Task: estimate the r²SCAN+rVV10 result for Hg2OI (space group C2/c, no. 15) (T/K = 300).
Answer: frequency at 50% cumulative lattice thermal conductivity 36 cm^-1 and frequency at 90% cumulative lattice thermal conductivity 178 cm^-1

Task: estimate the r²SCAN+rVV10 result for talc-1A (Mg3Si4O10(OH)2) (T/K = 300).
Answer: frequency at 50% cumulative lattice thermal conductivity 131 cm^-1 and frequency at 90% cumulative lattice thermal conductivity 274 cm^-1

Q: What does r2SCAN meta-GGA give for HgPdP2O7 (space group C2/c, no. 15) (T/K = 300)?
A: The frequency at 50% cumulative lattice thermal conductivity is 49 cm^-1.

Q: What does r2SCAN meta-GGA give for SrSnSi3O9 (space group P-6c2, no. 188) (T/K = 600)?
A: The frequency at 50% cumulative lattice thermal conductivity is 56 cm^-1 and the frequency at 90% cumulative lattice thermal conductivity is 323 cm^-1.